DFT results

## ZnBi2O4 (I222, no. 23)
DFT (r2SCAN) results
unit cell volume: 457.5 Å³
number of atoms in the cell: 28

## Ti5HfC3N3 (Cm, no. 8)
GFN1-xTB (tight binding) results
unit cell volume: 235.4 Å³
number of formula units Z: 2

## SrSnP (P4/nmm)
DFT-PBEsol results
unit cell volume: 166.2 Å³
number of formula units Z: 2

## Hf2CrMoN2 (Amm2)
PET-OMat-S (machine-learned potential) results
unit cell volume: 158.3 Å³
number of formula units Z: 2

## NbFe2Ba3O9 (P-3m1, no. 164)
r2SCAN+U results
unit cell volume (15 atoms): 195.9 Å³

## PbSe (Pm-3m, no. 221)
DFT (LDA) results
unit cell volume (2 atoms): 49.00 Å³
volume per atom: 24.50 Å³

## Sn2SiGe3 (P3m1, no. 156)
DFT-PBEsol results
unit cell volume (6 atoms): 156.4 Å³

## NiMoNb2 (P4/mmm, no. 123)
DFT (r2SCAN) results
unit cell volume (Z = 1): 62.14 Å³